DFT results

crystal, symmetry, theory, density of electronic states at εF [per eV per atom]
scandium cobalt nickel boride (ScCo2NiB), P4/mmm, r²SCAN, 0.13
TlAgSbBr6, P-31c, r2SCAN+rVV10, 0.49